formula  symmetry  case  method  remark  result  expt.
a-Si77B18C5 (mass density 2.479 g cm⁻³)  -  -  r²SCAN+rVV10  a learned potential made the glass  vibrational entropy at 300 K 2.20 k_B per atom; zero-point energy 70.0 meV/atom  -
tetragonal LaIrP  I41md, #109  -  r²SCAN, quasi-harmonic to first order, at constant pressure, with the electrons' part, if any  -  heat capacity at constant pressure at 300 K by r2SCAN 72.9 J/(mol K)  -
orthorhombic Ba2Ni3P3  Immm, #71  -  PBEsol+DMFT  -  electronic heat capacity coefficient γ 11.856 mJ/(mol K²)  -
orthorhombic Fe6Ga3AlV2  Immm, #71  -  PBEsol+DMFT  -  electronic heat capacity coefficient γ 47.23 mJ/(mol K²)  -
SrMg2In4  I4/mmm  -  r²SCAN  -  energy above hull 62 meV/atom; cohesive energy 2.41 eV/atom; states at Fermi level 0.41 per eV per atom; unenhanced Sommerfeld coefficient 6.79 mJ/(mol K²); density 5.44 g/cm³  -
tetragonal CuSc2O4  P4/ncc, #130  -  PET-OMat, harmonic, on a structure that the potential relaxed and DFT didn't  -  ratio of the lowest phonon gap's upper edge to its lower (1 if there is no gap) by a learned potential 1; zero-point energy by a learned potential 62.3 meV per atom; vibrational entropy at 298 K by a learned potential 130.9 J/(mol K)  -
SnSe2  R-3m  -  r²SCAN+rVV10  -  isochoric heat capacity (50 K) 27.3 J/(mol K); isochoric heat capacity (100 K) 53.7 J/(mol K); isochoric heat capacity (200 K) 68.4 J/(mol K); isochoric heat capacity (298 K) 71.7 J/(mol K); isochoric heat capacity (600 K) 74.1 J/(mol K); isochoric heat capacity (1000 K) 74.4 J/(mol K)  SnSe2 (P-3m1): heat capacity 76.7 J/(mol K) (298.15 K)
BaSrCa14  Amm2  -  r²SCAN  -  energy above hull 12 meV/atom; cohesive energy 2.05 eV/atom; states at Fermi level 0.94 per eV per atom; unenhanced Sommerfeld coefficient 35.4 mJ/(mol K²); density 1.80 g/cm³  -
monoclinic SrCaLa2Se4  P2/m, #10  -  r²SCAN+rVV10  -  energy above hull 56 meV/atom; cohesive energy 5.19 eV/atom; states at Fermi level 0.43 per eV per atom; unenhanced Sommerfeld coefficient 8.16 mJ/(mol K²); density 5.36 g/cm³  -
orthorhombic Au6ZnIn  Fmmm, #69  -  r²SCAN  -  energy above hull 47 meV/atom; cohesive energy 3.15 eV/atom; states at Fermi level 0.33 per eV per atom; unenhanced Sommerfeld coefficient 6.16 mJ/(mol K²); density 15.85 g/cm³; formation energy with spin-orbit coupling -0.099 eV/atom  -
Cs2UNp2Te6  C2/m  -  r²SCAN+rVV10  -  cohesive energy 4.26 eV/atom; states at Fermi level 0.07 per eV per atom; unenhanced Sommerfeld coefficient 2.0 mJ/(mol K²); density 6.07 g/cm³; formation energy with spin-orbit coupling -1.276 eV/atom  -
orthorhombic ScSn5  Cmmm, #65  -  r²SCAN  -  energy above hull 173 meV/atom; cohesive energy 3.45 eV/atom; states at Fermi level 0.59 per eV per atom; unenhanced Sommerfeld coefficient 8.40 mJ/(mol K²); density 6.90 g/cm³; formation energy with spin-orbit coupling -0.061 eV/atom  -
trigonal InAuNiSn  P3m1, #156  -  PBEsol+DMFT  -  electronic heat capacity coefficient γ 5.520 mJ/(mol K²)  -
tetragonal AgAu4Zn5  P4/mmm, #123  -  r²SCAN  -  energy above hull 18 meV/atom; cohesive energy 2.58 eV/atom; states at Fermi level 0.23 per eV per atom; unenhanced Sommerfeld coefficient 5.3 mJ/(mol K²); density 13.03 g/cm³; formation energy with spin-orbit coupling -0.191 eV/atom  -
monoclinic Ni3PtTe8  C2/m, #12  -  r²SCAN+rVV10  -  energy above hull 9 meV/atom; cohesive energy 3.69 eV/atom; states at Fermi level 0.52 per eV per atom; unenhanced Sommerfeld coefficient 14.6 mJ/(mol K²); density 8.28 g/cm³; formation energy with spin-orbit coupling -0.274 eV/atom  -
Ni15ZnSi4  P4/mmm  -  r²SCAN  -  energy above hull 5 meV/atom; cohesive energy 4.87 eV/atom; states at Fermi level 0.54 per eV per atom; unenhanced Sommerfeld coefficient 25.4 mJ/(mol K²); density 8.35 g/cm³  -
Pd2Ag6Au  P42/mnm  -  r²SCAN  -  energy above hull 5 meV/atom; cohesive energy 3.29 eV/atom; states at Fermi level 0.32 per eV per atom; unenhanced Sommerfeld coefficient 6.84 mJ/(mol K²); density 11.69 g/cm³; formation energy with spin-orbit coupling -0.084 eV/atom  -
cubic Cu2MnTe2  F-43m, #216  -  r²SCAN  -  vibrational entropy (50 K) 35.5 J/(mol K); vibrational entropy (100 K) 89.5 J/(mol K); vibrational entropy (200 K) 164.5 J/(mol K); vibrational entropy (298 K) 212.0 J/(mol K); vibrational entropy (600 K) 297.5 J/(mol K); vibrational entropy (1000 K) 361.0 J/(mol K)  -
amorphous 54HfO2·24SiO2·11TiO2·11ZrO2  -  -  r²SCAN+rVV10  a learned potential made the glass  vibrational entropy at 300 K 2.18 k_B per atom; zero-point energy 77.5 meV/atom  -
ThTc2Si2  I4/mmm  -  r²SCAN  -  energy above hull 0.0 meV/atom; cohesive energy 6.25 eV/atom; states at Fermi level 0.89 per eV per atom; unenhanced Sommerfeld coefficient 10.50 mJ/(mol K²); density 9.04 g/cm³; formation energy with spin-orbit coupling -0.703 eV/atom  -
rhombohedral lanthanum yttriate (LaYO3)  R-3, #148  -  PBEsol  -  lowest optical phonon at the zone centre (negative if imaginary) 123.8 cm⁻¹; mean linear thermal expansion coefficient at 300 K 6.472 10⁻⁶/K; mean Grüneisen parameter at 300 K 1.018; heat capacity at constant pressure at 300 K 106.30 J/(mol K); entropy at 298.15 K 119.20 J/(mol K)  LaYO3 (Pnma): linear thermal expansion coefficient 11.4 10⁻⁶/K (doped with 10 mol% Sr, moist air, dilatometry)
δ′-NbN  P63/mmc  at 2.5 GPa  PBEsol  -  lowest optical phonon at the zone centre (negative if imaginary) 179.6 cm⁻¹; mean linear thermal expansion coefficient at 300 K 4.522 10⁻⁶/K; thermal expansion coefficient across the c axis at 300 K 5.942 10⁻⁶/K; thermal expansion coefficient along the c axis at 300 K 1.681 10⁻⁶/K; mean Grüneisen parameter at 300 K 1.631; heat capacity at constant pressure at 300 K 36.90 J/(mol K)  NbN (cubic, Fm-3m) at ambient pressure: linear thermal expansion coefficient 10.1 10⁻⁶/K (293 to 1273 K); NbN (fcc, Fm-3m) at ambient pressure: linear thermal expansion coefficient 10.1 10⁻⁶/K; NbN (phase not stated) at ambient pressure: heat capacity 10.3 cal/(mol K) (298 K)
cubic Pd2AgSb  Fm-3m, #225  -  r²SCAN  -  energy above hull 43 meV/atom; cohesive energy 3.70 eV/atom; states at Fermi level 0.48 per eV per atom; unenhanced Sommerfeld coefficient 4.52 mJ/(mol K²); density 10.72 g/cm³; formation energy with spin-orbit coupling -0.283 eV/atom  -
trigonal Sr4Ta2O9  P-3c1, #165  -  r²SCAN, harmonic  -  ratio of the lowest phonon gap's upper edge to its lower (1 if there is no gap) by r2SCAN 1.04; zero-point energy by r2SCAN 57.9 meV per atom; vibrational entropy at 298 K by r2SCAN 352 J/(mol K)  -